First-principles data

With r²SCAN+rVV10, we obtain for tungsten molybdenum selenide (WMo3Se8) in P-6m2 a thermal pressure slope ∂P_th/∂T along a at 300 K of 1.7 MPa/K, a b-axis thermal pressure coefficient at 300 K of 1.7 MPa/K and a thermal pressure slope ∂P_th/∂T along c at 300 K of 0.62 MPa/K.
With DFT (r2SCAN), we obtain for magnesium mercury sulfide (MgHgS2) in P3m1 a thermal pressure slope ∂P_th/∂T along a at 300 K of 0.80 MPa/K, a b-axis thermal pressure coefficient at 300 K of 0.80 MPa/K and a thermal pressure slope ∂P_th/∂T along c at 300 K of 0.70 MPa/K.
With r²SCAN+rVV10, we obtain for tetragonal plumbous oxide a thermal pressure slope ∂P_th/∂T along a at 300 K of 2.2 MPa/K, a b-axis thermal pressure coefficient at 300 K of 2.2 MPa/K and a thermal pressure slope ∂P_th/∂T along c at 300 K of 0.97 MPa/K.